Simulation summary

compound	symmetry	theory	result
Nb2CN	Imm2	MACE-MPA-0 (machine-learned potential)	unit cell volume (8 atoms) 90.76 Å³
tetragonal AgAlSiTe4	I-4	DFT-PBEsol	conventional cell volume (Z = 2) 414.1 Å³
D023 TiAl3	-	DFT (LDA)	volume of the conventional unit cell (Z = 4) 238.2 Å³; volume per atom 14.89 Å³
trigonal Ti3Br2Cl4	P3m1	r²SCAN+D3(BJ)	unit cell volume 185.3 Å³; number of formula units Z 1